the Boltzmann equation for a metal (on r²SCAN's electron-phonon coupling, with PBEsol's spin-orbit correction) predicts that tetragonal HfLaPd$_{6}$ (space group No. 123) has a conduction-electron mean free path at 300 K calculated with r2SCAN plus any correction for spin-orbit interaction of 31.8 nm, a phonon-limited electrical resistivity at 300 K of 9.27 μΩ cm, a r2SCAN resistivity of a square wire of width 8 nm at 300 K, including any spin-orbit correction of 17.8 μΩ cm, an electron Drude lifetime τ$_{D}$ at T = 300 K from r2SCAN, with spin–orbit correction if any of 40.4 fs, a resistivity anisotropy ρ$_{max}$/ρ$_{min}$ (r2SCAN, with any spin-orbit correction) of 1.23 and an electrical resistivity due to phonon scattering at 300 K in the direction of highest conductivity (r²SCAN plus any spin-orbit coupling correction) of 8.69 μΩ cm.